KAgCmTe3 (Cmcm, No. 63) by r²SCAN+rVV10 → abs(ms) on Cm (SOC) 6.64 μB
KAgNpBr6 (P-31c, No. 163) by r²SCAN+U → abs(m_spin) on Np (SOC) 2.85 μB, net spin moment with SOC 2.88 μB per formula unit
LaEuPt2 (Amm2, No. 38) by DFT (r2SCAN) → abs(m_spin) on Eu (SOC) 6.67 μB, net spin moment with SOC 7.01 μB per formula unit
TlPu2I6 (P-31m, No. 162) by r²SCAN+U → abs(m_spin) on Pu (SOC) 5.15 μB, net spin moment with SOC 10.72 μB per formula unit
Mn2NiPtSb2 (R3m, No. 160) by DFT (r2SCAN) → abs(m_spin) on Mn (SOC) 3.97 μB, abs(m_spin) on Ni (SOC) 0.21 μB, net spin moment with SOC 8.23 μB per formula unit
UCl3F (C2/m, No. 12) by r²SCAN+rVV10 → abs(m_spin) on U (SOC) 1.58 μB, net spin moment with SOC 1.92 μB per formula unit
Cs2AuI4 (P4/mmm) by r²SCAN+rVV10 → abs(m_spin) on Au (SOC) 0.23 μB
LiUZrS4 (Imma, No. 74) by DFT (r2SCAN) → abs(m_spin) on U (SOC) 2.12 μB, abs(m_spin) on Zr (SOC) 0.19 μB, net spin moment with SOC 2.76 μB per formula unit